{"formula": "amorphous W51Y20Al17Ta12", "xc": "r2SCAN", "remark": "a learned potential made the glass; some cells are partly ordered", "specific heat capacity in the harmonic approximation at 100 K [J g⁻¹ K⁻¹]": 0.123, "specific heat capacity in the harmonic approximation at 150 K [J g⁻¹ K⁻¹]": 0.149, "specific heat capacity in the harmonic approximation at 200 K [J g⁻¹ K⁻¹]": 0.161, "specific heat capacity in the harmonic approximation at 250 K [J g⁻¹ K⁻¹]": 0.167, "specific heat capacity in the harmonic approximation at 300 K [J g⁻¹ K⁻¹]": 0.171, "specific heat capacity in the harmonic approximation at 400 K [J g⁻¹ K⁻¹]": 0.175}
{"formula": "Mg₂LaZn₂", "sg": "I4/mmm", "case": "-1% biaxial strain parallel to (110)", "xc": "SevenNet-l3i5 (machine-learned potential)", "remark": "without LO-TO splitting", "highest phonon wavenumber at q = 0 (without LO–TO splitting) [cm^-1]": 245}